First-principles data

PET-OMAD-S (machine-learned potential) predicts that rhombohedral ordered PbZnSe$_{1.5}$Te$_{0.5}$ (space group R3m, #160) has a unit-cell volume (hexagonal axes, 24 atoms) of 735.7 Å³.

PBE predicts that tetragonal KLuOF$_2$ (space group P4/mmm, #123) has a unit-cell volume of 83.90 Å³ and a number of formula units Z of 1.